First-principles data

Formula  Symmetry  Functional  Remark  Result
V$_3$Zn  P4/mmm, tetragonal  DFT (PBEsol)  -  conventional cell volume 52.43 Å³; number of atoms in the cell 4; volume per atom 13.11 Å³
ZnSiN$_2$  P-6m2, hexagonal  optB88-vdW  -  conventional cell volume (4 atoms) 47.73 Å³
CsNiBr$_3$  P6$_3$/mmc, hexagonal  r²SCAN+rVV10  -  conventional cell volume 297.2 Å³; number of formula units Z 2
Ta$_2$NbIr  Fm-3m, cubic  rev-vdW-DF2  -  conventional cell volume (16 atoms) 266.9 Å³
LuScSi$_2$O$_7$  C2, monoclinic  SevenNet-l3i5 (machine-learned potential)  -  conventional cell volume 269.0 Å³; number of atoms in the cell 22; volume per atom 12.23 Å³
RuRh4Ti5  P4/mmm  DFT (LDA)  -  conventional cell volume (Z = 1) 141.3 Å³
Ni3O4  Fd-3m  DFT (PBE)  -  conventional cell volume (Z = 8) 538.6 Å³; volume per atom 9.619 Å³
FeAu$_2$In  Pmmm, orthorhombic  DFT (PBEsol)  -  conventional cell volume 66.26 Å³; number of formula units Z 1; volume per atom 16.56 Å³
Nd$_2$Mn$_6$Fe$_6$P$_7$  P-6, hexagonal  DFT (PBE)  -  conventional cell volume (Z = 1) 268.8 Å³
SrCuTeF  P4/nmm  DFT (r2SCAN)  -  conventional cell volume 165.4 Å³; number of formula units Z 2
BaSrI$_4$  R-3m, rhombohedral  vdW-DF3-opt1  -  conventional cell volume (hexagonal axes) 779.5 Å³; number of formula units Z 3
rock-salt AlP  -  hybrid DFT (HSE06)  -  conventional cell volume (Z = 4) 127.4 Å³
YIn  Cmcm, orthorhombic  hybrid DFT (HSE06)  doubtful: it relaxed to a cell whose proportions differ from the given one's by over 8%  conventional cell volume 227.1 Å³; number of atoms in the cell 8; volume per atom 28.39 Å³
Ba$_2$PrSbO$_6$  R-3, rhombohedral  r²SCANh  -  conventional cell volume (hexagonal axes, 30 atoms) 477.0 Å³
Cs$_2$NaLiZn$_2$Se$_4$  C222, orthorhombic  hybrid DFT (HSE06)  -  conventional cell volume 553.2 Å³; number of atoms in the cell 20; volume per atom 27.66 Å³
SiC  Cmc2$_1$, orthorhombic  PET-OMat-S (machine-learned potential)  -  conventional cell volume (Z = 12) 251.7 Å³
YGa$_3$  Pm-3m, cubic  SCAN  -  conventional cell volume 75.68 Å³; number of atoms in the cell 4
CdBiAgSe3  Cmcm, No. 63  DFT (r2SCAN)  -  conventional cell volume 587.8 Å³; number of formula units Z 4
YbPdAs  P-62m  MACE-MPA-0 (machine-learned potential)  -  conventional cell volume 173.0 Å³; number of atoms in the cell 9
Ba$_2$NiCl$_4$I$_2$  I4/mmm, tetragonal  DFT (PBEsol)  -  conventional cell volume (18 atoms) 613.8 Å³
Ra$_2$OsO$_6$  Fm-3m, cubic  DFT (r2SCAN)  -  conventional cell volume (36 atoms) 592.6 Å³; volume per atom 16.46 Å³
HfSnGe$_2$O$_8$  I-4, tetragonal  SevenNet-l3i5 (machine-learned potential)  -  conventional cell volume (24 atoms) 256.6 Å³
PtFe2Ni  R-3m  HSE03  -  conventional cell volume (hexagonal axes, 12 atoms) 159.8 Å³
Rb3Pr2PmS6  C2/m  r²SCAN+rVV10  -  conventional cell volume 701.8 Å³; number of atoms in the cell 24
MgZr3Os2  P4/mmm  DFT (r2SCAN)  -  conventional cell volume 112.3 Å³; number of atoms in the cell 6
CaYCd2  Fm-3m  DFT (r2SCAN)  -  conventional cell volume (16 atoms) 425.5 Å³
AlVO3  R3c  r²SCANh  -  conventional cell volume (hexagonal axes) 277.2 Å³; number of atoms in the cell 30; volume per atom 9.240 Å³
ZnTl$_2$Se$_4$  I-42m, tetragonal  DFT (r2SCAN)  -  conventional cell volume (Z = 2) 401.9 Å³; volume per atom 28.71 Å³
CuAgCdGeS$_2$Se$_2$  C2, monoclinic  PET-OMat-S (machine-learned potential)  -  conventional cell volume (Z = 2) 377.7 Å³
Ni$_9$Sn$_2$Sb  P4/mmm, tetragonal  DFT (r2SCAN)  -  conventional cell volume 150.5 Å³; number of atoms in the cell 12
TcFe6Ge  Cmmm  DFT (r2SCAN)  -  conventional cell volume (64 atoms) 794.9 Å³
Ac$_5$SbSe$_4$  C2/m, monoclinic  r²SCAN+rVV10  -  conventional cell volume (Z = 2) 652.2 Å³; volume per atom 32.61 Å³